Simulation summary

formula; symmetry; functional; cell volume V (8 atoms) [Å³]; volume per atom [Å³]
PbSnSeTe; P4mm; PET-MAD-S 1.6 (machine-learned potential); 252.8; 31.61